Calculated properties

Calculations on C₂₁H₁₅NS₂ (space group No. 2) with r2SCAN+rVV10 shifted to the HSE06 gap yield a refractive index n at 52° from [010] (λ = 589 nm) of 1.77, a n(589 nm) at 45° from c of 2.08 and a real part of the refractive index at 589 nm with the electric field 49° off the a axis of 2.61.